We ran DFT (r2SCAN) on monoclinic Y$_2$Cu intermetallic (C2/m) and found that its electric field gradient V$_{zz}$ at Cu is -4.68 ×10²¹ V/m², its asymmetry parameter of the electric field gradient at Cu is 0.41, its abs(C$_Q$) for Cu is 24.9 MHz and its frequency of the uppermost Cu NQR line is 12.8 MHz.
When Mg2In2Te5 (P-3m1) is calculated with r²SCAN+rVV10, the electric field gradient V$_{zz}$ at Mg is 0.23 ×10²¹ V/m², the asymmetry parameter of the electric field gradient at Mg is 0.00, the abs(C$_Q$) for Mg is 1.08 MHz, the frequency of the uppermost Mg NQR line is 0.325 MHz, the electric field gradient V$_{zz}$ at In is -8.96 ×10²¹ V/m² and the asymmetry parameter of the electric field gradient at In is 0.00.
When hexagonal magnesium ruthenium gallium boride Mg$_3$Ru$_3$Ga$_2$B (P-62m) is calculated with DFT (r2SCAN), the electric field gradient V$_{zz}$ at Mg is -0.59 ×10²¹ V/m², the asymmetry parameter of the electric field gradient at Mg is 0.40, the abs(C$_Q$) for Mg is 2.82 MHz, the frequency of the uppermost Mg NQR line is 0.821 MHz, the electric field gradient V$_{zz}$ at Ru is 1.41 ×10²¹ V/m² and the asymmetry parameter of the electric field gradient at Ru is 0.04.
When monoclinic AlKGeSe$_3$ (P2$_1$/m) is calculated with r²SCAN+rVV10, the electric field gradient V$_{zz}$ at K is -1.66 ×10²¹ V/m², the asymmetry parameter of the electric field gradient at K is 0.23, the abs(C$_Q$) for K is 2.42 MHz, the frequency of the uppermost K NQR line is 1.22 MHz, the electric field gradient V$_{zz}$ at Al is 0.28 ×10²¹ V/m² and the asymmetry parameter of the electric field gradient at Al is 0.58.
When rhombohedral vanadium gold carbide V$_2$AuC (R-3m) is calculated with DFT (r2SCAN), the electric field gradient V$_{zz}$ at V is 2.01 ×10²¹ V/m², the asymmetry parameter of the electric field gradient at V is 0.00, the abs(C$_Q$) for V is 2.53 MHz and the frequency of the uppermost V NQR line is 0.542 MHz.
When orthorhombic Tl$_3$VO$_4$ (thallium(I) orthovanadate) (Imm2) is calculated with DFT (r2SCAN), the electric field gradient V$_{zz}$ at V is 1.40 ×10²¹ V/m², the asymmetry parameter of the electric field gradient at V is 0.11, the abs(C$_Q$) for V is 1.76 MHz and the frequency of the uppermost V NQR line is 0.377 MHz.
We ran DFT (r2SCAN) on NbCoAu (Cmcm) and found that its electric field gradient V$_{zz}$ at Nb is 2.37 ×10²¹ V/m², its asymmetry parameter of the electric field gradient at Nb is 0.11, its abs(C$_Q$) for Nb is 18.3 MHz, its frequency of the uppermost Nb NQR line is 3.06 MHz, its electric field gradient V$_{zz}$ at Co is 2.91 ×10²¹ V/m² and its asymmetry parameter of the electric field gradient at Co is 0.44.
We ran DFT (r2SCAN) on monoclinic IrPdPt intermetallic (C2/m) and found that its electric field gradient V$_{zz}$ at Pd is 2.78 ×10²¹ V/m², its asymmetry parameter of the electric field gradient at Pd is 0.38, its abs(C$_Q$) for Pd is 44.4 MHz and its frequency of the uppermost Pd NQR line is 13.0 MHz.
When rhombohedral La$_2$IrAl$_3$ intermetallic (R-3m) is calculated with DFT (r2SCAN), the electric field gradient V$_{zz}$ at La is 5.86 ×10²¹ V/m², the asymmetry parameter of the electric field gradient at La is 0.00, the abs(C$_Q$) for La is 29.2 MHz, the frequency of the uppermost La NQR line is 6.25 MHz, the electric field gradient V$_{zz}$ at Al is 1.19 ×10²¹ V/m² and the asymmetry parameter of the electric field gradient at Al is 0.58.
When KSr(NH2)3 (P21/c) is calculated with DFT (r2SCAN), the electric field gradient V$_{zz}$ at K is -1.50 ×10²¹ V/m², the asymmetry parameter of the electric field gradient at K is 0.27, the abs(C$_Q$) for K is 2.18 MHz, the frequency of the uppermost K NQR line is 1.10 MHz, the electric field gradient V$_{zz}$ at Sr is -6.20 ×10²¹ V/m² and the asymmetry parameter of the electric field gradient at Sr is 0.72.
We ran r²SCAN+U+rVV10 on triclinic Ni(NO$_3$)$_2$·6H$_2$O (P-1) and found that its electric field gradient V$_{zz}$ at Ni is 1.63 ×10²¹ V/m², its asymmetry parameter of the electric field gradient at Ni is 0.26, its abs(C$_Q$) for Ni is 6.40 MHz and its frequency of the uppermost Ni NQR line is 3.23 MHz.
We ran r²SCAN+U on cubic Co$_3$Cu$_3$Te$_2$O$_{12}$ (I2$_1$3) and found that its electric field gradient V$_{zz}$ at Cu is -18.6 ×10²¹ V/m², its asymmetry parameter of the electric field gradient at Cu is 0.07, its abs(C$_Q$) for Cu is 99.1 MHz, its frequency of the uppermost Cu NQR line is 49.6 MHz, its electric field gradient V$_{zz}$ at Co is 11.2 ×10²¹ V/m² and its asymmetry parameter of the electric field gradient at Co is 0.31.
We ran r²SCAN+rVV10 on monoclinic magnesium tin nitride MgSnN (C2/m) and found that its electric field gradient V$_{zz}$ at N is 3.11 ×10²¹ V/m², its asymmetry parameter of the electric field gradient at N is 0.00, its abs(C$_Q$) for N is 1.54 MHz and its frequency of the uppermost N NQR line is 1.15 MHz.
When Ba3SrMg2Te2O12 (R3m) is calculated with DFT (r2SCAN), the electric field gradient V$_{zz}$ at Sr is -1.06 ×10²¹ V/m², the asymmetry parameter of the electric field gradient at Sr is 0.00, the abs(C$_Q$) for Sr is 7.85 MHz and the frequency of the uppermost Sr NQR line is 1.31 MHz.
When monoclinic C$_{14}$H$_{18}$N$_2$O$_5$Zn (C2/c) is calculated with r²SCAN+rVV10, the electric field gradient V$_{zz}$ at N is -7.93 ×10²¹ V/m², the asymmetry parameter of the electric field gradient at N is 0.05, the abs(C$_Q$) for N is 3.92 MHz, the frequency of the uppermost N NQR line is 2.99 MHz, the electric field gradient V$_{zz}$ at Zn is 2.79 ×10²¹ V/m² and the asymmetry parameter of the electric field gradient at Zn is 0.04.
We ran DFT (r2SCAN) on orthorhombic La$_3$InAl intermetallic (Cmcm) and found that its electric field gradient V$_{zz}$ at In is -2.09 ×10²¹ V/m², its asymmetry parameter of the electric field gradient at In is 0.05, its abs(C$_Q$) for In is 39.0 MHz, its frequency of the uppermost In NQR line is 6.50 MHz, its electric field gradient V$_{zz}$ at Al is -0.12 ×10²¹ V/m² and its asymmetry parameter of the electric field gradient at Al is 0.36.